- glassy Al2O3, substitutional phosphorus impurity at the oxygen site (PO): HSE06 (remark: this method missed its lab check; a learned potential made the glass; often inside a band) standard deviation over sites of the vertical level above valence band (charge +1 to 0) 0.28 eV